First-principles data

With r2SCAN+U, we obtain for Sr4CrMoO8 in C2/m (at 300 K) a median phonon mean free path for heat conduction of 36 nm, a median heat-carrier speed of 3.5 km/s and a τ$_{median}$ of heat-conducting phonons of 8.8 ps.

Calculations on YZnGa in No. 187 with r²SCAN yield an ε″ (interband, 0.5 eV) of 37, an ε″ (interband, 0.75 eV) of 16, an ε″ (interband, 1 eV) of 11, an ε″ (interband, 1.25 eV) of 15, an ε″ (interband, 1.5 eV) of 28 and an ε″ (interband, 2 eV) of 11.

Calculations on VGeO$_{4}$ in No. 82 (-2% axial strain in the [001] direction) with GGA-PBEsol yield a calculated bandgap of 0.0 eV.

Calculations on Fe$_{2}$OCl$_{2}$ in No. 70 with r2SCAN+U yield an iron 3d occupation number per atom of 6.2, a DOS-weighted average of E − E$_{VBM}$ over occupied Fe 3d states of -3.30 eV, an oxygen 2p occupation number per atom of 5.3, a DOS-weighted average of E − E$_{VBM}$ over occupied O 2p states of -3.66 eV, a chlorine 3p occupation number per atom of 5.6 and a DOS-weighted average of E − E$_{VBM}$ over occupied Cl 3p states of -2.81 eV.

With r²SCAN, we obtain for LaMgIn5 in P4/mmm an avg. Bader charge (La) of 1.26 e, an avg. Bader charge (Mg) of 1.50 e and an avg. Bader charge (In) of -0.55 e.

Calculations on SrC$_{6}$ in No. 166 with GGA-PBEsol yield a resistivity ρ at 300 K of 14 μΩ cm.

Calculations on FeHgO in No. 12 (non-spin-polarized) with r2SCAN-L yield a density of states N(E) averaged over approximately E$_{F}$ ± 0.2 eV of 0.912 states/eV per atom.

Calculations on YMnIr in No. 74 with r²SCAN yield an avg. Bader charge (Y) of 1.59 e, an avg. Bader charge (Mn) of 0.16 e and an avg. Bader charge (Ir) of -1.75 e.

Calculations on Eu$_{6}$UO$_{12}$ in No. 148 with r²SCAN yield a mean Eu Bader volume of 15.4 Å^3, a mean U Bader volume of 14.5 Å^3 and a mean O Bader volume of 14.6 Å^3.

Calculations on Cs$_{2}$NbF$_{6}$ in No. 12 with r²SCAN yield a first-neighbor distance r(Nb–F) of 1.95 Å and a first-neighbor distance r(Cs–F) of 3.12 Å.

With r2SCAN+rVV10, we obtain for a film of CoAl(110) on Y-terminated YB$_{2}$(0001) (aluminium diboride structure) an ideal work of separation (W$_{sep}$) of 3.26 J/m², a work of adhesion (lesser of the work of separation and twice the metal surface energy) of 3.26 J/m², a contact angle of 77 ° and an interfacial separation of 2.61 Å.

Calculations on La6N2Se3S in C2/m with r²SCAN yield a CIELAB lightness L* of 39, a color coordinate a* of 12, a b* coordinate in CIELAB colour space of -19 and a chroma in the CIE L*a*b* colour space of 22.